AlSb(110) with an ErSb overlayer
functional: r2SCAN
interfacial energy: 0.439 J/m2

3C-SiC(100) with an AuCu overlayer
functional: r2SCAN
interfacial energy: 0.84 J/m2

Ta2Co on H-terminated diamond(111)
functional: r2SCAN
interfacial energy: 1.64 J/m2

ErSi on Si(001), with segregated N
functional: r2SCAN
interfacial energy: 0.66 J/m2

AlN(000-1) with a FeCo2Al overlayer
functional: r2SCAN
interfacial energy: 3.07 J/m2

Zn on AlGaN2(10-10)
functional: r2SCAN
interfacial energy: 1.47 J/m2

ZnO(000-1) with a Ni2B overlayer
functional: r2SCAN
interfacial energy: 1.78 J/m2

GaN(0001) with an Y2In overlayer
functional: r2SCAN
interfacial energy: -0.46 J/m2

WSi2 on Si(001), with segregated Mo
functional: r2SCAN
interfacial energy: 1.46 J/m2

Ge(100) with a LuSi overlayer
functional: r2SCAN
interfacial energy: 0.169 J/m2

β-Ga2O3(-201) with an Er2Pt overlayer
functional: r2SCAN
interfacial energy: -4.96 J/m2

LaZn on AlN(0001)
functional: r2SCAN
interfacial energy: 1.20 J/m2